{"formula": "TlPbI3", "sg": "Cmcm", "xc": "r²SCAN+SOC", "conductivity-to-relaxation-time ratio (undoped, a direction, 900 K) [×10¹⁸ per Ω m s]": 0.00024, "σ_bb/τ at zero doping and T = 900 K [×10¹⁸ per Ω m s]": 0.00011, "undoped electrical conductivity over relaxation time along the c axis at 900 K [×10¹⁸ per Ω m s]": 0.00016}
{"formula": "orthorhombic potassium copper hafnium sulfide (KCuHfS3)", "sg": "No. 63", "xc": "HSE06+SOC", "undoped electrical conductivity over relaxation time at 900 K [×10¹⁸ per Ω m s]": 0.00043}